DFT results

1. TaNaO2 in P21/m: DFT-r2SCAN calculated band-gap energy 0.43 eV
2. Sr3TiAl2O9 in P-3m1, +1% uniaxial strain along [0001]: CHGNet 0.3.0 (machine-learned potential) strain energy E_s 0.648 meV/atom, uniaxial stress σ (positive in tension) 1.827 GPa
3. PuBa2SbO6 in I4/m: DFT-r2SCAN absolute local spin moment on Pu including SOC 4.18 μB, total spin mag. moment incl. SO coupling 4.86 μB per formula unit
4. Al6Zn2Mg in C2/m: DFT-r2SCAN bare Drude plasma energy 9.81 eV, lowest bare plasma energy over all polarisations 9.14 eV, ħω of the lowest plasmon 14.99 eV, localized surface plasmon resonance quality factor −ε_1/ε_2 at 633 nm 1.2, solar energy absorption of an opaque layer 11 %, daylight transmittance of a 10 nm film 8 %